Simulation summary

Task: estimate the r2SCAN result for Y2Fe5Al5 in Pmmm.
Answer: log moment slope with log volume 0.85 and hydrostatic bulk modulus 101 GPa